DFT results

r2SCAN+SOC predicts that neutral B_i in LaRhSn3 (I4mm) (25-atom cell, from the pure elements) (remark: doubtful: it includes the strain energy of another functional's geometry) has a defect formation energy of 2.1 eV. r2SCAN predicts that K3RaCu7S6 (C2/m) has a field gradient Vzz (Ra) of 0.81 ×10²¹ V/m² and a field gradient's asymmetry (Ra) of 0.58. r2SCAN predicts that Rb2LuInI6 (Fm-3m) has a hole mass (harmonic mean over directions) of 0.499 m_e and a highest zone-centre vibration of the computed cell of 130.0 cm⁻¹. r2SCAN gives Mg2GeSiO6 (Cc) (-1.2% uniaxial strain along [001]) a longest distance from Mg to its first shell of neighbours of 2.373 Å and a mean transverse strain of 0.252 %. PBEsol predicts that NiF3 (R-3) has a volume of 11 Å³ per atom. r2SCAN predicts that Sc2HfGaC (P4/mmm) has a calculated band gap with spin-orbit coupling of 0.00 eV. HSE06 predicts that Na4Er3BiS8 (R-3m) (remark: 4f levels left out) has a calculated band gap of 3.2 eV. r2SCAN+rVV10 gives CeAg3Br7 (Cm) an electron density of states mass of 36 m_e, an effective density of conduction states at 300 K of 5.4e+21 per cm³, a distance to the next conduction band of 0.07 eV, a hole mass of 1.6 m_e, a hole density of states mass of 3.4 m_e and an effective density of valence states at 300 K of 1.5e+20 per cm³. r2SCAN predicts that Cs3Ga2F9 (P63/mmc) has a gap slope with pressure of 77.2 meV/GPa, a calculated gap slope with log volume of -1.90 eV, a calculated least direct gap slope with log volume of -1.11 eV and a hydrostatic bulk modulus of 24.6 GPa. r2SCAN+U predicts that TlLa2FeO6 (P21/c) has a net moment of 0.0 μB per atom. HSE06 gives a random mixed crystal of MgAl0.75V1.25O4 (I41/a) a calculated band gap of 2.9 eV. r2SCAN+rVV10 and r2SCAN gives Ba5P4 (Pnma) a strongest infrared line of 159 cm-1, a strongest infrared line's intensity of 1257 km/mol, a total infrared intensity of 4396 km/mol and a highest polar longitudinal frequency of 368 cm-1. r2SCAN+U gives Ca2VO3 (Immm) an elastic constant (C44) of 73.4 GPa, an elastic constant (C55) of 115 GPa and an elastic constant (C66) of 76.2 GPa. r2SCAN+U predicts that Sr8Fe2Ru2O13 (C2/m) (at 300 K) has a frequency below which heat is carried (50%) of 63 cm-1 and a frequency below which heat is carried (90%) of 167 cm-1. r2SCAN+rVV10 predicts that 1L SnSe in contact with Cd(0001) has a unrelaxed work of separation of 0.552 J/m², a spacing of 3.15 Å, a work function of the contact of 3.92 eV and a change of vacuum level on adding the sheet of 0.0246 eV. r2SCAN+rVV10 gives the SbBr4(110) surface (P-43m) a surface energy of 0.0 J/m². r2SCAN+U+rVV10 gives Na2CuMnBr6 (P1) an other spins edge below the valence band top of 0.16 eV and an other spins edge above the conduction band bottom of 3.39 eV. r2SCAN predicts that SrCo2AsP (I4mm) has a field gradient Vzz (P) of 1.63 ×10²¹ V/m² and a field gradient's asymmetry (P) of 0.00. HSE06 predicts that Po3TeO8 (Ia-3) has a calculated band gap of 1.9 eV. r2SCAN+rVV10 with HSE06 band edges predicts that rhombohedral RbTmS2(10-11)/cubic PrN(100) (remark: 4f levels left out) has a valence offset (film less substrate) of -2.31 eV and a conduction offset (film less substrate) of 0.453 eV. PBEsol predicts that Zr7Pd16Ga8Po (Fm-3m) has a calculated band gap of 0.0 eV. HSE06 gives the clinopyroxene ZnSiO3(100) surface (terminated by a half layer of Zn, with 2 O beneath, from the bulk band edges) a surface ionization energy of 7.4 eV. HSE06 gives Ag2CdSnTe2Se2 (C2) a calculated band gap of 0.8 eV. HSE06 with spin–orbit coupling predicts that the interface of GaSb with Al0.4375In0.5625As, (001) orientation, at the in-plane lattice constant of GaSb has an electron barrier from the first layer into the second of -0.376 eV, a hole barrier from the first layer into the second of 0.674 eV, a calculated first layer's gap of 0.589 eV and a calculated second layer's gap of 0.887 eV.